Calculated properties

Compound & Space group & Method & Remark & Result \\
\hline
Rh$_{4}$NiPt$_{3}$Ge$_{4}$ & P$\bar{4}$3m & r2SCAN & - & volume of the unit cell 186.2 Å³; number of atoms in the cell 12; volume per atom 15.52 Å³ \\
Ge$_{2}$SiC & Cm & PBE & - & volume of the unit cell (Z = 4) 273.4 Å³ \\
RbFe$_{3}$(SeO$_{4}$)$_{2}$(OH)$_{6}$ & R$\bar{3}$m & r2SCAN+U & - & volume of the unit cell (hexagonal axes) 861.1 Å³; number of atoms in the cell 78 \\
Sr$_{2}$MgSe$_{3}$ & Immm & PBEsol & - & volume of the unit cell 319.8 Å³; number of formula units Z 2 \\
CdFeInS$_{4}$ & P3m1 & r2SCAN & - & volume of the unit cell (7 atoms) 163.7 Å³ \\
Mg$_{2}$Cu$_{6}$As$_{5}$ & I4/mmm & r2SCAN & - & volume of the unit cell 428.0 Å³; number of formula units Z 2 \\
Li2TaNbSe6 & R3 & PBEsol & - & volume of the unit cell (hexagonal axes) 1285 Å³; number of formula units Z 6 \\
C$_{2}$I$_{4}$S$_{2}$ & P2$_{1}$/c & LDA & - & volume of the unit cell (16 atoms) 451.5 Å³ \\
barite-type CaSO$_{4}$ & - & r2SCAN & - & volume of the unit cell (Z = 4) 282.5 Å³; volume per atom 11.77 Å³ \\
H$_{4}$NiNBr$_{3}$ & P6$_{3}$ & r2SCAN & - & volume of the unit cell (18 atoms) 293.4 Å³; volume per atom 16.30 Å³ \\
Na2WSe4 & P-62m & MACE-MPA-0 (machine-learned potential) & - & volume of the unit cell (Z = 3) 500.2 Å³ \\
Ca4YO(BO3)3 & Cm & r2SCAN+rVV10 & - & volume of the unit cell (36 atoms) 440.3 Å³ \\
Al$_{2}$TeSe & R3m & MACE-MPA-0+D3(BJ) (machine-learned potential) & - & volume of the unit cell (hexagonal axes, 12 atoms) 326.7 Å³; volume per atom 27.22 Å³ \\
BaBi$_{2}$B$_{2}$O$_{7}$ & R32 & r2SCAN & - & volume of the unit cell (hexagonal axes) 522.1 Å³; number of formula units Z 3 \\
SnSiO4 & P21 & SevenNet-0+D3(BJ) (machine-learned potential) & doubtful: it relaxed to a cell whose proportions differ from the given one's by over 8% & volume of the unit cell 172.9 Å³; number of formula units Z 2 \\
CaCo$_{2}$SiP & I4mm & PBEsol & - & volume of the unit cell 139.0 Å³; number of formula units Z 2; volume per atom 13.90 Å³ \\
IrTe$_{2}$ & C2/m & PET-OMat-S (machine-learned potential) & - & volume of the unit cell 445.3 Å³; number of formula units Z 6; volume per atom 24.74 Å³ \\
hcp Tm & - & optB88-vdW & - & volume of the unit cell (2 atoms) 58.86 Å³ \\
MnAu$_{8}$Cu$_{2}$ & C2/m & PET-OMat-S (machine-learned potential) & - & volume of the unit cell 365.6 Å³; number of atoms in the cell 22 \\
La$_{2}$Ni$_{3}$Ge$_{5}$ & Ibam & r2SCAN & - & volume of the unit cell (40 atoms) 706.0 Å³ \\
half-Heusler LiMgN & - & r2SCAN & - & volume of the unit cell 121.7 Å³; number of formula units Z 4; volume per atom 10.14 Å³ \\
Zn$_{2}$PF & P$\bar{6}$m2 & SevenNet-l3i5 (machine-learned potential) & - & volume of the unit cell 69.39 Å³; number of formula units Z 1; volume per atom 17.35 Å³ \\
Pd$_{4}$BC & I422 & PET-OMat-S (machine-learned potential) & - & volume of the unit cell (12 atoms) 144.2 Å³; volume per atom 12.02 Å³ \\
MgSnF6 & P312 & PBEsol & - & volume of the unit cell (Z = 1) 100.9 Å³ \\
Ba$_{2}$Mo$_{3}$O$_{10}$ & C2/m & r2SCAN+U & - & volume of the unit cell 816.0 Å³; number of atoms in the cell 60 \\
SrRu2SiAs & I4mm & LDA & - & volume of the unit cell 177.5 Å³; number of formula units Z 2; volume per atom 17.75 Å³ \\
Pb2ZrTiO6 & P4mm & r2SCAN & - & volume of the unit cell (10 atoms) 137.8 Å³; volume per atom 13.78 Å³ \\
BaRh$_{2}$In$_{5}$ & Immm & PBEsol & - & volume of the unit cell 374.6 Å³; number of atoms in the cell 16 \\
Lu$_{4}$PAsBi$_{2}$ & P2/m & PBEsol & - & volume of the unit cell 197.1 Å³; number of formula units Z 1 \\
ZrNb2N3 & P4/nmm & PBEsol & - & volume of the unit cell 131.3 Å³; number of formula units Z 2; volume per atom 10.94 Å³ \\
cristobalite-type BPO$_{4}$ & - & r2SCAN+rVV10 & - & volume of the unit cell 123.4 Å³; number of formula units Z 2 \\
Sc3Sb2Se & P-3m1 & PET-OMat-S (machine-learned potential) & - & volume of the unit cell (6 atoms) 143.2 Å³; volume per atom 23.87 Å³ \\